ZnPt6Y2B (space group R-3m, #166); r²SCAN; CIE 1976 lightness: 78; CIE a*: 0.00; CIELAB b* (+ yellow, − blue): -4; C* (CIELAB color): 4
orthorhombic ZrFeCo (space group Imma, no. 74); r²SCAN; volume: 14 Å^3/atom
rock-salt KH, (100) facet, top layer KH, then KH, from the bulk band edges; r²SCAN; surface electron affinity χ: 0.2 eV
Sr2Pt2Bi (space group C2/c); r2SCAN+rVV10; mean Sr Bader volume: 18.8 Å³; mean Pt Bader volume: 28.6 Å³; mean Bi Bader volume: 31.9 Å³
fcc Pt(100) with an orthorhombic CaZrO<sub>3</sub>(010) overlayer; r2SCAN+rVV10 (remark: it rests on a soft mode; an idealized interface; this method failed its lab check); inverse interfacial capacitance density including ionic relaxation: 0.2 m²/F; interface contribution to EOT (relaxed ions): 0.1 angstrom
rhombohedral CaCO<sub>3</sub>(10-11) covered by orthorhombic Cu<sub>2</sub>SnTe<sub>3</sub>(121); r2SCAN+rVV10 with HSE06 band edges (remark: this method failed a lab check: a barrier's change between two metals on one substrate); n-type Schottky barrier: 3.39 eV; p-type Schottky barrier: 3.74 eV
rhombohedral Fe<sub>6</sub>Si (space group R-3m, no. 166); r²SCAN; shear modulus: 61.6 GPa; Young's modulus E: 164 GPa; Poisson ratio (ν): 0.33; ρ<sub>calc</sub>: 7.50 g/cm3; bulk modulus: 164 GPa; universal elastic anisotropy index: 6.0
manganese tungsten oxide (space group C2/c); r2SCAN+U; E<sub>hull</sub>: 66 meV atom⁻¹; ρ<sub>calc</sub>: 7.04 g/cm3; vs lab value: MnWO4 (monoclinic, P2/c): density = 7.2 g/cm³ (298 K)
orthorhombic Ba<sub>3</sub>P<sub>4</sub>(010)/orthorhombic SrBi<sub>2</sub>Ta<sub>2</sub>O<sub>9</sub>(100); r2SCAN+rVV10 with HSE06 band edges; ΔE<sub>v</sub> (film relative to the substrate): 3.12 eV; ΔE<sub>c</sub> (film relative to the substrate): 0.458 eV
rhombohedral RbBe<sub>2</sub>NpCl<sub>8</sub> (space group R-3, no. 148); HSE06; theoretical E<sub>g</sub>: 3.9 eV
trigonal YAlIrO<sub>6</sub> (space group P-31c, no. 163); r²SCAN; m*<sub>DOS</sub> (electrons): 3.9 mₑ; N<sub>c</sub> at room temperature: 2e+20 cm⁻³; energy of the next same-spin conduction band above the lowest conduction band: 0.00 eV; hole effective mass: 2.8 mₑ; m<sub>h</sub>* (DOS): 3.4 mₑ; effective valence band density of states (300 K): 1.6e+20 cm⁻³
monoclinic Ca<sub>2</sub>HfTaAs<sub>4</sub> (space group P2/m, no. 10); r²SCAN; position of the reflectivity dip: 460 nm; dip reflectivity R<sub>dip</sub>: 31 %
rhombohedral Sc<sub>3</sub>Co<sub>2</sub>Ni<sub>7</sub> (space group R-3m, no. 166); r²SCAN; formation energy from the elements: -0.3 eV per atom
Ti3SiC2 (space group P63/mmc), at 600 K; r²SCAN; force from third-order IFCs as % of that from second-order IFCs at classical thermal displacements: 17; percentage contribution of four-phonon processes to the scattering of heat-carrying phonons: 6; wave-like tunneling share of κ<sub>L</sub> in percent: 4
trigonal KPbMgCl<sub>6</sub> (space group P-31c, no. 163); r2SCAN+rVV10; effective mass of electrons: 20.00 mₑ
MnCoGe (space group Pnma); r2SCAN + spin-orbit coupling; Co orbital moment for magnetization along the b axis: 0.029 μ_B; orbital moment per Co atom (M ∥ a): 0.021 μ_B
tetragonal Cu<sub>5</sub>Ag<sub>3</sub> (space group P4/mmm, no. 123); r²SCAN; mean Cu Bader volume: 11.8 Å³; mean Ag Bader volume: 16.7 Å³
NaSr2AlAs3 (space group C2/m); r2SCAN+rVV10; formation energy from the elements: -1.1 eV per atom
crystalline VW/amorphous HfO<sub>2</sub> stack, with 4.5 O/nm² at the interface; r²SCAN (remark: a learned potential made the glass; this method failed its lab check); effective work function: 4.083 eV
Y2NiPt2 (space group Immm); r²SCAN; J<sub>s</sub>: 0.048 T; electron spin polarisation at ε<sub>F</sub>: -6 %
BaGaAs (space group P3m1); r2SCAN+rVV10; avg. Bader charge (Ba): 1.23 e; avg. Bader charge (Ga): -0.05 e; avg. Bader charge (As): -1.19 e
C2H6Br2S (space group P21/c); r2SCAN + spin-orbit coupling; valence-band spin splitting Δ<sub>v</sub>: 0.00 meV; valence-band spin-splitting coefficient α: 0.00 eV Å; conduction band spin-splitting energy: 0.00 meV; conduction-band spin-splitting coefficient α: 0.00 eV Å
cubic RuPd<sub>7</sub> (space group Fm-3m, no. 225); r²SCAN; imaginary part of the dielectric constant due to interband transitions at 0.5 eV: 202; imaginary part of the dielectric constant due to interband transitions at 0.75 eV: 128; imaginary part of the dielectric constant due to interband transitions at 1 eV: 68; imaginary part of the dielectric constant due to interband transitions at 1.25 eV: 47; imaginary part of the dielectric constant due to interband transitions at 1.5 eV: 34; imaginary part of the dielectric constant due to interband transitions at 2 eV: 21
orthorhombic Ag<sub>4</sub>(SeO<sub>4</sub>)I<sub>2</sub> (space group Pna2<sub>1</sub>, no. 33); r²SCAN; E<sub>hull</sub>: 6 meV atom⁻¹; atomisation energy per atom: 2.99 eV per atom; ρ<sub>calc</sub>: 6.25 g/cm3; formation enthalpy with spin-orbit coupling: -0.443 eV per atom
Ca5PbSe6 (space group C2/m); HSE06; theoretical E<sub>g</sub>: 3.1 eV
hexagonal V<sub>2</sub>CS (space group P6<sub>3</sub>/mmc, no. 194); HSE12s; wavenumber of the lowest-lying optical phonon at the Brillouin zone centre (negative if imaginary): 123.2 cm-1
rhombohedral TlBiSe<sub>2</sub> (space group R3m, no. 160); HISS; wavenumber of the lowest-lying optical phonon at the Brillouin zone centre (negative if imaginary): 37.23 cm-1
tetragonal Sr<sub>2</sub>Pd<sub>4</sub>Ga<sub>3</sub>Si (space group P-4m2, no. 115); r²SCAN; bulk modulus: 90 GPa
orthorhombic PdF<sub>4</sub>(110) with a cubic CoSi<sub>2</sub>(111) overlayer; r2SCAN+rVV10; shortest nearest-neighbour distance across the interface: 1.59 angstrom; interface dipole: -3.38 eV
V2TaNb2C5 (space group C2/m); rev-vdW-DF2 (remark: doubtful: it includes the strain energy of another functional's geometry); formation energy from the elements: -0.6 eV per atom
monoclinic ZrV<sub>2</sub>O<sub>6</sub> (space group Cm, no. 8), (010) facet; r2SCAN+U (remark: perhaps lowered by a distortion); specific surface energy: 0.9 J/m2
monoclinic CaMgHg<sub>2</sub>Zn<sub>3</sub>S<sub>7</sub> (space group Cm, no. 8), at 0.5 GPa; HSE06; volume: 23 Å^3/atom